Simulation summary

With HSE06, on the structure from r²SCAN+U, we obtain for Bi2NiMnO6 (P2_1/c) a high-frequency dielectric constant (HSE06) of 7.32.